{"formula": "Al3N2As", "sg": "I-4m2", "case": "+1.5% biaxial strain in the (001) plane", "xc": "HSE06 hybrid DFT", "computed band gap [eV]": 0.59}
{"formula": "SrY₂F₈", "sg": "#5", "xc": "r2SCAN meta-GGA", "field gradient Vzz (Sr) [×10²¹ V/m²]": 3.28, "field gradient's asymmetry (Sr)": 0.31, "quadrupole coupling size (Sr) [MHz]": 24.2, "highest NQR line (Sr) [MHz]": 4.00, "field gradient Vzz (Y) [×10²¹ V/m²]": 6.08, "field gradient's asymmetry (Y)": 0.37}
{"formula": "anatase (titanium(IV) oxide)", "experiment": "cohesive energy = 6.5625 eV per atom (anatase, 0 K)", "xc": "r2SCAN meta-GGA", "cohesive energy [eV per atom]": 6.78}
{"formula": "CaFe₂AmO₆", "sg": "#4", "xc": "r2SCAN+U", "electron density of states mass [m_e]": 28, "effective density of conduction states at 300 K [per cm³]": 3.7e+21, "distance to the next conduction band of its spin [eV]": 0.01, "hole mass [m_e]": 11, "hole density of states mass [m_e]": 15, "effective density of valence states at 300 K [per cm³]": 1.5e+21}
{"formula": "Ba₂CaCdC₄O₁₂", "sg": "#6", "xc": "DFT (PBEsol)", "mean electron effective mass [electron masses]": 0.97}
{"formula": "α-quartz-type aluminium orthophosphate", "case": "electrons as charge carriers", "xc": "r2SCAN + SOC", "highest power factor over relaxation time (300 K) [×10¹⁰ W/(m K² s)]": 2.9, "highest power factor over relaxation time (600 K) [×10¹⁰ W/(m K² s)]": 8.4, "highest power factor over relaxation time (900 K) [×10¹⁰ W/(m K² s)]": 15}
{"formula": "Ba₃MgGeN₄", "sg": "#52", "case": "at 600 K", "xc": "r2SCAN meta-GGA", "median free path (heat carriers) [nm]": 7.3, "median speed (heat carriers) [km/s]": 2.0, "median lifetime (heat carriers) [ps]": 3.5}
{"formula": "CaZr(PO4)2", "sg": "C2/m", "xc": "r2SCAN meta-GGA", "quadrupole coupling size (Zr) [MHz]": 39.9, "highest NQR line (Zr) [MHz]": 11.6, "field gradient Vzz (P) [×10²¹ V/m²]": -3.37, "field gradient's asymmetry (P)": 0.06}
{"formula": "BaPt₂O₄", "sg": "#88", "xc": "r2SCAN meta-GGA", "electrons per atom (filled shells, Ba 5p)": 5.9, "band centre from the Fermi level (filled shells, Ba 5p) [eV]": -11.60, "electrons per atom (filled shells, Pt 5d)": 8.0, "band centre from the Fermi level (filled shells, Pt 5d) [eV]": -3.15, "electrons per atom (filled shells, O 2p)": 5.0, "band centre from the Fermi level (filled shells, O 2p) [eV]": -4.00}
{"formula": "Au₅Zn₃", "sg": "#71", "xc": "r2SCAN meta-GGA", "unscreened plasma energy of free electrons [eV]": 8.04, "least unscreened plasma energy over polarisations [eV]": 7.67, "plasmonic quality −ε1/ε2 at 633 nm": 1.7, "sunlight absorbed by an opaque piece [%]": 19, "daylight through a 10 nm film [%]": 37, "width of hyperbolic range [eV]": 0.00}
{"formula": "ScNbFeAl₃", "sg": "#166", "xc": "r2SCAN meta-GGA", "largest atomic moment [μB]": 2.52, "magnetisation [T]": 0.23, "size of the spin polarisation at Fermi level [%]": 15, "lead of parallel spins over the best other order [meV per magnetic atom]": 38}
{"formula": "NaAuBaTeSe", "sg": "#3", "case": "-1.6% uniaxial strain along [010]", "xc": "r2SCAN meta-GGA", "lowest optical phonon at the zone centre (negative if imaginary) [cm⁻¹]": 36.48, "mean electronic relative permittivity": 5.392, "long-wavelength refractive index (mean over directions)": 2.322}